Simulation summary

formula, space group, functional, result
HfNb2Se6, C2/m, PBEsol+DMFT, Sommerfeld coefficient γ 15.615 mJ/(mol K²)
HfNb2C3, P-3m1, r2SCAN meta-GGA, isochoric heat capacity C_V at T = 50 K 15.0 J/(mol K); isochoric heat capacity C_V at T = 100 K 46.2 J/(mol K); isochoric heat capacity C_V at T = 200 K 86.4 J/(mol K); isochoric heat capacity C_V at T = 298 K 111.0 J/(mol K); isochoric heat capacity C_V at T = 600 K 137.4 J/(mol K); isochoric heat capacity C_V at T = 1000 K 145.2 J/(mol K)
MoPTi, "P6̄2m, #189", r2SCAN meta-GGA, E_hull 0.0 meV per atom; crystal binding energy relative to isolated atoms 5.56 eV per atom; electronic DOS g(E_F) 0.34 per eV per atom; γ_band 2.43 mJ/(mol K²); ρ 6.78 g/cc
BaTi2P2, I4/mmm, PBEsol+DMFT, Sommerfeld coefficient γ 14.170 mJ/(mol K²)